First-principles data

Q: What does r2SCAN+U give for Mn6TaO12 (manganese tantalum oxide) in R-3, no. 148?
A: The N(E_F) including spin-orbit coupling is 0.19 per eV per atom.

Q: What does DFT (r2SCAN) give for Nb3V8Sb (niobium vanadium antimonide) in P3m1, no. 156?
A: The N(E_F) including spin-orbit coupling is 1.07 per eV per atom.

Task: estimate the DFT (r2SCAN) result for the Sr-Ca-Au compound SrCa3Au in Pm-3m, no. 221.
Answer: N(E_F) including spin-orbit coupling 0.61 per eV per atom

Task: estimate the DFT (r2SCAN) result for ScPdSb (scandium palladium antimonide) in P63mc, no. 186.
Answer: N(E_F) including spin-orbit coupling 0.11 per eV per atom

Task: estimate the DFT (r2SCAN) result for ullmannite-type PdSbS in P213, no. 198.
Answer: N(E_F) including spin-orbit coupling 0.36 per eV per atom

Q: What does DFT (r2SCAN) give for Hf2NiPdCu2In2 in P-4m2?
A: The N(E_F) including spin-orbit coupling is 0.36 per eV per atom.

Task: estimate the DFT (r2SCAN) result for La2Mg4CoPt in Amm2.
Answer: N(E_F) including spin-orbit coupling 0.52 per eV per atom and cohesive energy including spin-orbit coupling 3.41 eV per atom

Task: estimate the r2SCAN+rVV10 result for Au2InBi2 in P63/mmc.
Answer: N(E_F) including spin-orbit coupling 0.44 per eV per atom

Task: estimate the DFT (r2SCAN) result for PaNpZr2N4 in P2/m.
Answer: N(E_F) including spin-orbit coupling 0.51 per eV per atom

Q: What does r2SCAN+rVV10 give for SbAs (antimony arsenide) in R3m, no. 160?
A: The N(E_F) including spin-orbit coupling is 0.09 per eV per atom.

Q: What does DFT (r2SCAN) give for Ag4SnSb in P4/mmm?
A: The N(E_F) including spin-orbit coupling is 0.36 per eV per atom.

Q: What does DFT (r2SCAN) give for Pd6Sb2P in P-62m?
A: The N(E_F) including spin-orbit coupling is 0.54 per eV per atom.

Q: What does DFT (r2SCAN) give for the Ta-Nb-Rh compound Ta5Nb4Rh2 in C2/m, no. 12?
A: The N(E_F) including spin-orbit coupling is 0.57 per eV per atom and the cohesive energy including spin-orbit coupling is 6.91 eV per atom.

Q: What does r2SCAN+rVV10 give for Na3CePa2Te6 (sodium cerium protactinium telluride) in C2/m, no. 12?
A: The N(E_F) including spin-orbit coupling is 0.83 per eV per atom.

Task: estimate the DFT (r2SCAN) result for the Ti-V-Pt compound TiV5Pt2 in P-4m2, no. 115.
Answer: N(E_F) including spin-orbit coupling 0.88 per eV per atom and cohesive energy including spin-orbit coupling 5.30 eV per atom

Task: estimate the DFT (r2SCAN) result for the In-Sn compound In3Sn4 in I4/mmm, no. 139.
Answer: N(E_F) including spin-orbit coupling 0.48 per eV per atom

Task: estimate the DFT (r2SCAN) result for the Nb-Ir-Pd compound Nb2IrPd2 in Immm, no. 71.
Answer: N(E_F) including spin-orbit coupling 0.80 per eV per atom

Q: What does DFT (r2SCAN) give for Ba4Au3Ge (barium gold germanide) in Pmm2, no. 25?
A: The N(E_F) including spin-orbit coupling is 0.62 per eV per atom.

Task: estimate the DFT (r2SCAN) result for the Sr-Ir-Cu compound Sr2Ir2Cu in Immm, no. 71.
Answer: N(E_F) including spin-orbit coupling 0.34 per eV per atom

Task: estimate the r2SCAN+rVV10 result for Cs3Ac2PaTe6 in C2/m.
Answer: N(E_F) including spin-orbit coupling 0.56 per eV per atom

Q: What does DFT (r2SCAN) give for Mg3BiN (magnesium bismuth nitride) in C2/m, no. 12?
A: The N(E_F) including spin-orbit coupling is 0.20 per eV per atom.

Task: estimate the DFT (r2SCAN) result for the Hf-Ag-In compound Hf4AgIn5 in P4/mmm, no. 123.
Answer: N(E_F) including spin-orbit coupling 0.50 per eV per atom

Task: estimate the r2SCAN+rVV10 result for Y5BiSe4 (yttrium bismuth selenide) in C2/m, no. 12.
Answer: N(E_F) including spin-orbit coupling 0.48 per eV per atom

Q: What does DFT (r2SCAN) give for the Hf-Ir-Al compound HfIr5Al4 in P4/mmm, no. 123?
A: The N(E_F) including spin-orbit coupling is 0.16 per eV per atom and the cohesive energy including spin-orbit coupling is 6.27 eV per atom.